{"formula": "C10H13BiCl2O2", "sg": "P-1", "xc": "r2SCAN shifted to the HSE06 gap+SOC", "absorption threshold for vertical transitions at α = 1 μm⁻¹ [eV]": 4.00, "theoretical E_onset − Eg [eV]": 0.08, "absorption threshold for vertical transitions at α = 10 μm⁻¹ [eV]": 4.24, "α at 589 nm (direct transitions only) [per μm]": 0.00, "maximum theoretical PV efficiency for a 0.5-micrometer-thick absorber (direct absorption only) [%]": 0.0}
{"formula": "KIF6", "sg": "R-3", "xc": "r2SCAN shifted to the HSE06 gap", "absorption threshold for vertical transitions at α = 1 μm⁻¹ [eV]": 5.19, "theoretical E_onset − Eg [eV]": 0.09, "absorption threshold for vertical transitions at α = 10 μm⁻¹ [eV]": 5.19, "α at 589 nm (direct transitions only) [per μm]": 0.00, "maximum theoretical PV efficiency for a 0.5-micrometer-thick absorber (direct absorption only) [%]": 0.0}
{"formula": "BaYAgF6", "sg": "P-31c", "xc": "r2SCAN shifted to the HSE06 gap", "absorption threshold for vertical transitions at α = 1 μm⁻¹ [eV]": 7.76, "theoretical E_onset − Eg [eV]": 2.60, "absorption threshold for vertical transitions at α = 10 μm⁻¹ [eV]": 8.00, "α at 589 nm (direct transitions only) [per μm]": 0.00, "maximum theoretical PV efficiency for a 0.5-micrometer-thick absorber (direct absorption only) [%]": 0.0}
{"formula": "C₁₇H₁₅N₃O₃", "sg": "Cc, monoclinic", "xc": "r2SCAN+rVV10 shifted to the HSE06 gap", "absorption threshold for vertical transitions at α = 1 μm⁻¹ [eV]": 3.08, "theoretical E_onset − Eg [eV]": 0.01, "absorption threshold for vertical transitions at α = 10 μm⁻¹ [eV]": 3.14, "α at 589 nm (direct transitions only) [per μm]": 0.00, "maximum theoretical PV efficiency for a 0.5-micrometer-thick absorber (direct absorption only) [%]": 2.5}
{"formula": "Fr₂SeBr₄Cl₂", "sg": "I4/mmm, tetragonal", "xc": "r2SCAN+rVV10 shifted to the HSE06 gap", "absorption threshold for vertical transitions at α = 1 μm⁻¹ [eV]": 2.96, "theoretical E_onset − Eg [eV]": 0.36, "absorption threshold for vertical transitions at α = 10 μm⁻¹ [eV]": 3.06, "α at 589 nm (direct transitions only) [per μm]": 0.00, "maximum theoretical PV efficiency for a 0.5-micrometer-thick absorber (direct absorption only) [%]": 4.3}
{"formula": "Tl2ReF7", "sg": "C2/c", "xc": "r2SCAN shifted to the HSE06 gap", "absorption threshold for vertical transitions at α = 1 μm⁻¹ [eV]": 4.13, "theoretical E_onset − Eg [eV]": 0.75, "absorption threshold for vertical transitions at α = 10 μm⁻¹ [eV]": 5.58, "α at 589 nm (direct transitions only) [per μm]": 0.00, "maximum theoretical PV efficiency for a 0.5-micrometer-thick absorber (direct absorption only) [%]": 0.0}
{"formula": "TlInAl₂Br₈", "sg": "R3̄, rhombohedral", "xc": "r2SCAN shifted to the HSE06 gap+SOC", "absorption threshold for vertical transitions at α = 1 μm⁻¹ [eV]": 3.95, "theoretical E_onset − Eg [eV]": 0.04, "absorption threshold for vertical transitions at α = 10 μm⁻¹ [eV]": 4.67, "α at 589 nm (direct transitions only) [per μm]": 0.00, "maximum theoretical PV efficiency for a 0.5-micrometer-thick absorber (direct absorption only) [%]": 0.0}
{"formula": "YSiF₇", "sg": "P2₁, monoclinic", "xc": "r2SCAN shifted to the HSE06 gap", "absorption threshold for vertical transitions at α = 1 μm⁻¹ [eV]": 10.28, "theoretical E_onset − Eg [eV]": 0.09, "absorption threshold for vertical transitions at α = 10 μm⁻¹ [eV]": 10.63, "α at 589 nm (direct transitions only) [per μm]": 0.00, "maximum theoretical PV efficiency for a 0.5-micrometer-thick absorber (direct absorption only) [%]": 0.0}
{"formula": "CoSnF₄", "sg": "C2, monoclinic", "xc": "r2SCAN+U shifted to the HSE06 gap", "absorption threshold for vertical transitions at α = 1 μm⁻¹ [eV]": 4.33, "theoretical E_onset − Eg [eV]": 0.14, "absorption threshold for vertical transitions at α = 10 μm⁻¹ [eV]": 4.42, "α at 589 nm (direct transitions only) [per μm]": 0.00, "maximum theoretical PV efficiency for a 0.5-micrometer-thick absorber (direct absorption only) [%]": 0.0}
{"formula": "Cs₄LaAc₃S₈", "sg": "R3̄m, rhombohedral", "xc": "r2SCAN+rVV10 shifted to the HSE06 gap", "absorption threshold for vertical transitions at α = 1 μm⁻¹ [eV]": 3.57, "theoretical E_onset − Eg [eV]": 0.08, "absorption threshold for vertical transitions at α = 10 μm⁻¹ [eV]": 3.84, "α at 589 nm (direct transitions only) [per μm]": 0.00, "maximum theoretical PV efficiency for a 0.5-micrometer-thick absorber (direct absorption only) [%]": 1.0}
{"formula": "CsAgBe₂F₆", "sg": "C2/c, monoclinic", "xc": "r2SCAN shifted to the HSE06 gap", "absorption threshold for vertical transitions at α = 1 μm⁻¹ [eV]": 6.98, "theoretical E_onset − Eg [eV]": 1.59, "absorption threshold for vertical transitions at α = 10 μm⁻¹ [eV]": 8.47, "α at 589 nm (direct transitions only) [per μm]": 0.00, "maximum theoretical PV efficiency for a 0.5-micrometer-thick absorber (direct absorption only) [%]": 0.0}
{"formula": "NaLiFeCl5", "sg": "C2/c", "xc": "r2SCAN+U+rVV10 shifted to the HSE06 gap", "absorption threshold for vertical transitions at α = 1 μm⁻¹ [eV]": 2.94, "theoretical E_onset − Eg [eV]": 0.09, "absorption threshold for vertical transitions at α = 10 μm⁻¹ [eV]": 3.06, "α at 589 nm (direct transitions only) [per μm]": 0.00, "maximum theoretical PV efficiency for a 0.5-micrometer-thick absorber (direct absorption only) [%]": 5.3}
{"formula": "MgNiW2O8", "sg": "P1", "xc": "r2SCAN+U shifted to the HSE06 gap", "absorption threshold for vertical transitions at α = 1 μm⁻¹ [eV]": 4.75, "theoretical E_onset − Eg [eV]": 0.08, "absorption threshold for vertical transitions at α = 10 μm⁻¹ [eV]": 4.99, "α at 589 nm (direct transitions only) [per μm]": 0.00, "maximum theoretical PV efficiency for a 0.5-micrometer-thick absorber (direct absorption only) [%]": 0.0}
{"formula": "cristobalite-type BPO4", "sg": "I-4", "xc": "r2SCAN shifted to the HSE06 gap", "absorption threshold for vertical transitions at α = 1 μm⁻¹ [eV]": 10.48, "theoretical E_onset − Eg [eV]": 0.97, "absorption threshold for vertical transitions at α = 10 μm⁻¹ [eV]": 10.91, "α at 589 nm (direct transitions only) [per μm]": 0.00, "maximum theoretical PV efficiency for a 0.5-micrometer-thick absorber (direct absorption only) [%]": 0.0}
{"formula": "GeTe₂O₆", "sg": "C2/c, monoclinic", "xc": "r2SCAN shifted to the HSE06 gap", "absorption threshold for vertical transitions at α = 1 μm⁻¹ [eV]": 4.89, "theoretical E_onset − Eg [eV]": 0.14, "absorption threshold for vertical transitions at α = 10 μm⁻¹ [eV]": 5.11, "α at 589 nm (direct transitions only) [per μm]": 0.00, "maximum theoretical PV efficiency for a 0.5-micrometer-thick absorber (direct absorption only) [%]": 0.0}
{"formula": "C₈H₂₂MnSi₂", "sg": "P1̄, triclinic", "xc": "r2SCAN+rVV10 shifted to the HSE06 gap", "absorption threshold for vertical transitions at α = 1 μm⁻¹ [eV]": 4.68, "theoretical E_onset − Eg [eV]": 0.02, "absorption threshold for vertical transitions at α = 10 μm⁻¹ [eV]": 4.69, "α at 589 nm (direct transitions only) [per μm]": 0.00, "maximum theoretical PV efficiency for a 0.5-micrometer-thick absorber (direct absorption only) [%]": 0.0}
{"formula": "C₁₁H₁₁N₃O", "sg": "P2₁, monoclinic", "xc": "r2SCAN+rVV10 shifted to the HSE06 gap", "absorption threshold for vertical transitions at α = 1 μm⁻¹ [eV]": 3.10, "theoretical E_onset − Eg [eV]": 0.01, "absorption threshold for vertical transitions at α = 10 μm⁻¹ [eV]": 3.14, "α at 589 nm (direct transitions only) [per μm]": 0.00, "maximum theoretical PV efficiency for a 0.5-micrometer-thick absorber (direct absorption only) [%]": 2.2}
{"formula": "Np₂H₂IBr₃", "sg": "P3m1, trigonal", "xc": "r2SCAN+rVV10 shifted to the HSE06 gap", "absorption threshold for vertical transitions at α = 1 μm⁻¹ [eV]": 3.26, "theoretical E_onset − Eg [eV]": 0.05, "absorption threshold for vertical transitions at α = 10 μm⁻¹ [eV]": 3.33, "α at 589 nm (direct transitions only) [per μm]": 0.00, "maximum theoretical PV efficiency for a 0.5-micrometer-thick absorber (direct absorption only) [%]": 2.4}
{"formula": "Cs₃BaPb₂Cl₉", "sg": "P3̄m1, trigonal", "xc": "r2SCAN+rVV10 shifted to the HSE06 gap", "absorption threshold for vertical transitions at α = 1 μm⁻¹ [eV]": 4.25, "theoretical E_onset − Eg [eV]": 0.08, "absorption threshold for vertical transitions at α = 10 μm⁻¹ [eV]": 4.58, "α at 589 nm (direct transitions only) [per μm]": 0.00, "maximum theoretical PV efficiency for a 0.5-micrometer-thick absorber (direct absorption only) [%]": 0.0}
{"formula": "Cs₃AcSb₂O₈", "sg": "P3̄m1, trigonal", "xc": "r2SCAN shifted to the HSE06 gap", "absorption threshold for vertical transitions at α = 1 μm⁻¹ [eV]": 4.86, "theoretical E_onset − Eg [eV]": 0.29, "absorption threshold for vertical transitions at α = 10 μm⁻¹ [eV]": 5.41, "α at 589 nm (direct transitions only) [per μm]": 0.00, "maximum theoretical PV efficiency for a 0.5-micrometer-thick absorber (direct absorption only) [%]": 0.0}
{"formula": "Sr6N3ClF2", "sg": "P-3m1", "xc": "r2SCAN shifted to the HSE06 gap", "absorption threshold for vertical transitions at α = 1 μm⁻¹ [eV]": 2.80, "theoretical E_onset − Eg [eV]": 0.15, "absorption threshold for vertical transitions at α = 10 μm⁻¹ [eV]": 3.21, "α at 589 nm (direct transitions only) [per μm]": 0.00, "maximum theoretical PV efficiency for a 0.5-micrometer-thick absorber (direct absorption only) [%]": 6.7}
{"formula": "C3H6N8Na2O4", "sg": "P-1", "xc": "r2SCAN+rVV10 shifted to the HSE06 gap", "absorption threshold for vertical transitions at α = 1 μm⁻¹ [eV]": 4.64, "theoretical E_onset − Eg [eV]": 0.28, "absorption threshold for vertical transitions at α = 10 μm⁻¹ [eV]": 4.68, "α at 589 nm (direct transitions only) [per μm]": 0.00, "maximum theoretical PV efficiency for a 0.5-micrometer-thick absorber (direct absorption only) [%]": 0.0}
{"formula": "Ca10Al3Ti4Ta3Si10O50", "sg": "P-1", "xc": "r2SCAN shifted to the HSE06 gap", "absorption threshold for vertical transitions at α = 1 μm⁻¹ [eV]": 4.86, "theoretical E_onset − Eg [eV]": 0.23, "absorption threshold for vertical transitions at α = 10 μm⁻¹ [eV]": 5.14, "α at 589 nm (direct transitions only) [per μm]": 0.00, "maximum theoretical PV efficiency for a 0.5-micrometer-thick absorber (direct absorption only) [%]": 0.0}
{"formula": "C₂₆H₃₈Ge₂N₄", "sg": "P1̄, triclinic", "xc": "r2SCAN+rVV10 shifted to the HSE06 gap", "absorption threshold for vertical transitions at α = 1 μm⁻¹ [eV]": 3.43, "theoretical E_onset − Eg [eV]": 0.36, "absorption threshold for vertical transitions at α = 10 μm⁻¹ [eV]": 3.43, "α at 589 nm (direct transitions only) [per μm]": 0.00, "maximum theoretical PV efficiency for a 0.5-micrometer-thick absorber (direct absorption only) [%]": 1.4}